First-principles data

MgNa2SnS4 (P-42m); DFT (r2SCAN); conventional cell volume 206.4 Å³; number of formula units Z 1
monoclinic Pb₂KBr₅; r²SCAN+rVV10; conventional cell volume (Z = 4) 996.8 Å³
RhTlTe₂ (P3̄m1, No. 164); r²SCAN+rVV10; conventional cell volume (4 atoms) 107.6 Å³
Ge₃Te₂Se (P3m1, No. 156); DFT (PBE); conventional cell volume (Z = 1) 159.6 Å³
Sn₃Ba (P6₃/mmc, No. 194); DFT (r2SCAN); conventional cell volume 258.5 Å³; number of atoms in the cell 8
fluorite-type NiSi₂; MACE-MPA-0 (machine-learned potential); conventional cell volume (12 atoms) 161.6 Å³
InZnAsTe (R3m, No. 160); hybrid DFT (HSE06); conventional cell volume (hexagonal axes) 345.6 Å³; number of formula units Z 3; volume per atom 28.80 Å³
Zn₄HgS₄Se (Imm2, No. 44); Stillinger-Weber (force field); conventional cell volume (20 atoms) 429.5 Å³